Calculated properties

| Compound | System | Method | Remark | Result |
|---|---|---|---|---|
| wolframite-type InNbO₄(010) on top of rhombohedral NaHF₂(011̄2) | - | r2SCAN+rVV10 | - | work of separation (WoS) 0.60 J m⁻²; minimum atom–atom distance between film and substrate 2.20 Å; interfacial dipole shift 0.92 eV |
| GaN | V_N-mediated O_N diffusion, 2+ charge state | RPA+ on r2SCAN's orbitals | The guest and the vacancy have formal charges of one sign, so they may repel, and be kept together only by the definition; this method missed its lab check | energy barrier for diffusion within the (0 0 1) plane 4.13 eV |